Simulation summary

When orthorhombic C6H4CrErNO6 (space group P2_12_12_1, no. 19) is calculated with r²SCAN+rVV10 (remark: 4f levels left out), the pressure derivative of the band gap is -36.3 meV/GPa, the calculated band gap volume deformation potential is 1.76 eV, the calculated dE_g^dir/d ln V is 1.09 eV and the bulk modulus of elasticity is 48.6 GPa.
We ran r²SCAN on tetragonal Ti5Co2Pd13 (space group P4/mmm, no. 123) and found that its ρ is 10.04 g/cc, its E_hull (compound itself excluded from the hull) is 33 meV atom⁻¹, its cohesive energy is 4.87 eV per atom and its Fermi-level density of states is 0.27 per eV per atom.
When hexagonal CsCr3F9 (space group P6/mmm, no. 191) is calculated with r²SCAN+U, the calculated bandgap is 0.00 eV.
We ran r²SCAN on GdCuS2 (space group P21/c) (at 300 K) and found that its median free path of the heat carriers is 38 nm, its median velocity of the phonons responsible for heat conduction is 2.5 km/s and its median lifetime of the phonons responsible for heat conduction is 15 ps.
When monoclinic Au2AgNiIn2 (space group C2, no. 5) (+2% (010) biaxial strain) is calculated with r²SCAN, the minimum optical phonon frequency ω_min at the Γ point (imaginary modes negative) is 34.13 cm^-1.
When holes in InTa3O9 (space group P21/m) is calculated with r²SCAN + SOC, the Seebeck coefficient (1e+18 cm⁻³ doping, 600 K) is 807 uV/K, the Seebeck coefficient (1e+19 cm⁻³ doping, 600 K) is 608 uV/K, the Seebeck coefficient (1e+20 cm⁻³ doping, 600 K) is 410 uV/K and the Seebeck coefficient (1e+21 cm⁻³ doping, 600 K) is 216 uV/K.
When triclinic Ca2AgF6 (space group P-1, no. 2) is calculated with r²SCAN, the one-dimensional rms displacement of Ag atoms at 298 K is 0.088 angstrom, the one-dimensional rms displacement of Ca atoms at 298 K is 0.089 angstrom and the one-dimensional rms displacement of F atoms at 298 K is 0.107 angstrom.
We ran r²SCAN+SOC on L12 Pt3In (space group Pm-3m, no. 221) (remark: doubtful: it includes the strain energy of another functional's geometry) and found that its formation energy per atom is -0.39 eV per atom.